formula, symmetry, theory, result, experiment
Bi2RuZr6, "P-62m, No. 189", r2SCAN, mass per unit volume 8.71 g cm⁻³; decomposition energy ΔE_d (compound minus competing phases) -5 meV atom⁻¹; cohesion energy 5.45 eV atom⁻¹; total density of states (TDOS) at E_F 0.90 per eV per atom, -
K2TeO3, "P-3, No. 147", r2SCAN, maximum zone-center phonon frequency without the nonanalytic correction 765 1/cm; dominant Raman peak position (120–400 cm⁻¹ window) 306 1/cm; scattering efficiency S of the strongest band at Raman shifts from 120 to 400 cm⁻¹ 39.8 10⁻⁹ per cm and steradian; total Raman scattering efficiency in the 120–400 cm⁻¹ range (excluding LO modes) 63.8 10⁻⁹ per cm and steradian; area of the most intense Raman band in the 120–400 cm⁻¹ range as a percentage of the full-spectrum area 12 %, -
zircon-type VLuO4, "I41/amd, No. 141", HSE06, calculated minimum vertical gap between the valence and conduction bands 4.48 eV, band gap = 3.8 eV (single crystal)
YAgTe2, P3m1, r2SCAN+rVV10, lowest Γ-point optical vibrational wavenumber 57 1/cm; highest optical phonon frequency for q → 0 including the nonanalytic term 195 1/cm, -